Calculated properties

magnesium niobium oxide (Mg3Nb6O11) [P-3m1], (01-11)-oriented surface, Nb4O5-terminated, with Mg beneath and, on the other side, Mg-terminated, with Nb beneath by DFT-r2SCAN -> mean surface excess energy per unit area 1.66 J/m2, average tensile surface stress (τ11 + τ22)/2 0.8 N/m
MnIr8 intermetallic [I4/mmm], (100)-oriented surface, MnIr2-terminated, with 3 Ir beneath and, on the other side, terminated by 3 Ir, with 3 Ir beneath by DFT-r2SCAN -> mean surface excess energy per unit area 2.91 J/m2, average tensile surface stress (τ11 + τ22)/2 1.9 N/m
manganese iron silicide (MnFe3Si4) [R3], (10-11)-oriented surface, MnSi-terminated, with FeSi beneath and, on the other side, Fe-terminated, with Si beneath by DFT-r2SCAN -> mean surface excess energy per unit area 1.95 J/m2, average tensile surface stress (τ11 + τ22)/2 1.5 N/m
Ti2Rh intermetallic [I4/mmm], (001)-oriented surface, Rh-terminated, with Ti beneath and, on the other side, Ti-terminated, with Ti beneath by DFT-r2SCAN -> mean surface excess energy per unit area 2.51 J/m2, average tensile surface stress (τ11 + τ22)/2 1.1 N/m
vanadium iron boride (VFeB) [P-62m], (11-21)-oriented surface, FeB-terminated, with V beneath and, on the other side, terminated by 2 B, with 2 V beneath by DFT-r2SCAN -> mean surface excess energy per unit area 3.22 J/m2, average tensile surface stress (τ11 + τ22)/2 1.8 N/m
cerium nickel silicide (CeNi4Si) [Cmmm], (110)-oriented surface, CeNi-terminated, with Ni beneath and, on the other side, Ni-terminated, with NiSi beneath by DFT-r2SCAN -> mean surface excess energy per unit area 1.88 J/m2, average tensile surface stress (τ11 + τ22)/2 2.1 N/m
Cd4Te3Se [Pmm2], (001) surface, ending in half a plane of Cd over TeSe and, on the other side, ending in half a plane of Cd over 2 Te by r²SCAN+rVV10 -> mean surface excess energy per unit area 0.47 J/m2, average tensile surface stress (τ11 + τ22)/2 0.1 N/m
Mg2ZnIn intermetallic [P4/mmm], (100)-oriented surface, ZnIn-terminated, with 2 Mg beneath and, on the other side, terminated by 2 Mg, with ZnIn beneath by DFT-r2SCAN -> mean surface excess energy per unit area 0.82 J/m2, average tensile surface stress (τ11 + τ22)/2 1.1 N/m
magnesium cadmium zinc oxide (Mg30CdZnO32) [P4/mmm], (001)-oriented surface, Mg8O7-terminated, with O beneath and, on the other side, Mg7CdO8-terminated, with Mg8O7 beneath by DFT-r2SCAN -> mean surface excess energy per unit area 1.00 J/m2, empty surface state depth below EC 1.26 eV, average tensile surface stress (τ11 + τ22)/2 3.6 N/m
YScAg2Sn2 intermetallic [P3m1], (10-12)-oriented surface, terminated by a half layer of Ag, with Sn beneath by DFT-r2SCAN -> mean surface excess energy per unit area 1.13 J/m2, average tensile surface stress (τ11 + τ22)/2 1.0 N/m
praseodymium aluminum germanide (PrAlGe) [I41md], (001)-oriented surface, Al-terminated, with Pr beneath and, on the other side, Ge-terminated, with Pr beneath by DFT-r2SCAN -> mean surface excess energy per unit area 1.40 J/m2, average tensile surface stress (τ11 + τ22)/2 2.1 N/m
Ba4Cu3Ge20 clathrate, (110)-oriented surface, BaCu-terminated, with Ge beneath and, on the other side, Ge-terminated, with 2 Ge beneath by DFT-r2SCAN -> mean surface excess energy per unit area 0.80 J/m2, average tensile surface stress (τ11 + τ22)/2 0.1 N/m
yttrium germanide (Y4Ge3) [I-43d], (211)-oriented surface, terminated by a half layer of Y, with Y and Ge beneath by DFT-r2SCAN -> mean surface excess energy per unit area 1.34 J/m2, average tensile surface stress (τ11 + τ22)/2 0.6 N/m
TeSe5 [C2], (111)-oriented surface, terminated by a half layer of Se, with Se and Te beneath and, on the other side, terminated by a half layer of Se, with Se, Se, Se and Te beneath by r²SCAN+rVV10 -> mean surface excess energy per unit area 0.26 J/m2, average tensile surface stress (τ11 + τ22)/2 0.3 N/m
HfZrAu [I4mm], (101) surface, ending in Au over Hf and, on the other side, ending in Zr over Hf by DFT-r2SCAN -> mean surface excess energy per unit area 2.05 J/m2, average tensile surface stress (τ11 + τ22)/2 1.8 N/m
magnesium cadmium zinc selenide (MgCd2ZnSe4) [I-4], (001)-oriented surface, terminated by a half layer of CdZn, with 2 Se beneath by r²SCAN+rVV10 -> mean surface excess energy per unit area 0.89 J/m2, position of filled surface states above the valence band edge 0.96 eV, average tensile surface stress (τ11 + τ22)/2 0.1 N/m
scandium titanium nitride (ScTi3N4) [Cmmm], (010)-oriented surface, Ti2N2-terminated, with ScTiN2 beneath and, on the other side, ScTiN2-terminated, with Ti2N2 beneath by DFT-r2SCAN -> mean surface excess energy per unit area 1.45 J/m2, average tensile surface stress (τ11 + τ22)/2 3.6 N/m
gadolinium cobalt silicide (GdCoSi3) [I4mm], (001)-oriented surface, Co-terminated, with 2 Si beneath and, on the other side, Gd-terminated, with Si beneath by DFT-r2SCAN -> mean surface excess energy per unit area 1.89 J/m2, average tensile surface stress (τ11 + τ22)/2 0.4 N/m
Ti9O2N4 [P-3c1], (10-10)-oriented surface, Ti3N2-terminated, with Ti3N2 beneath and, on the other side, Ti3O2-terminated, with Ti3N2 beneath by DFT-r2SCAN -> mean surface excess energy per unit area 2.40 J/m2, average tensile surface stress (τ11 + τ22)/2 -0.3 N/m
HgGeTe [P3m1], (0001)-oriented surface, Hg-terminated, with Ge beneath and, on the other side, Te-terminated, with Ge beneath by r²SCAN+rVV10 -> mean surface excess energy per unit area 0.36 J/m2, average tensile surface stress (τ11 + τ22)/2 0.7 N/m
A15 V3Co, (100)-oriented surface, V-terminated, with V2Co beneath and, on the other side, V2Co-terminated, with V beneath by DFT-r2SCAN -> mean surface excess energy per unit area 3.20 J/m2, average tensile surface stress (τ11 + τ22)/2 3.1 N/m
hafnium platinum indium antimonide (Hf2Pt2InSb) [I-42d], (112)-oriented surface, terminated by 2 Hf, with 2 Pt beneath and, on the other side, InSb-terminated, with 2 Pt beneath by DFT-r2SCAN -> mean surface excess energy per unit area 1.66 J/m2, average tensile surface stress (τ11 + τ22)/2 0.8 N/m